With r2SCAN, we obtain for Ti₂SbS (space group No. 160) a unit cell volume (hexagonal axes, Z = 3) of 213.1 Å³ and a volume per atom of 17.76 Å³.
With r2SCAN, we obtain for HoGa₂ (space group No. 191) a unit cell volume of 61.23 Å³, a number of formula units Z of 1 and a volume per atom of 20.41 Å³.
Calculations on Mg₂ZnO₃ (space group No. 71) with rigid-ion Morse (force field) yield a unit cell volume of 112.4 Å³ and a number of formula units Z of 2.
With rVV10, we obtain for WF3 (space group C2/m) a unit cell volume of 195.1 Å³, a number of formula units Z of 4 and a volume per atom of 12.19 Å³.